Task: estimate the r2SCAN result for Al3Rh4Sc in No. 123.
Answer: formation energy -1.16 eV/atom

Q: What does PBEsol give for Ni5Pt in No. 187 (-0.75% biaxial strain in the (0001) plane)?
A: The net magnetic moment is 0.60 μB/atom.

Task: estimate the r²SCAN+U result for A-site-ordered perovskite Cr4Mn3LaO12 (at 300 K).
Answer: isotopically pure lattice thermal conductivity 18 W/(m K), isochoric heat capacity 3.01 MJ/(m³ K), heat capacity weighted anharmonic linewidth percent of frequency 0.97 and cubic forces at classical thermal displacements percent of harmonic 13

Task: estimate the r2SCAN result for Sn2InBa2 in No. 12.
Answer: plasma frequency 1.21 eV, rms Fermi velocity 3.50 ×10⁵ m/s, resistivity times mean free path 126 ×10⁻¹⁶ Ω m², lowest plasma frequency 0.93 eV, highest plasma frequency 1.53 eV and resistivity times mean free path along best axis 88.9 ×10⁻¹⁶ Ω m²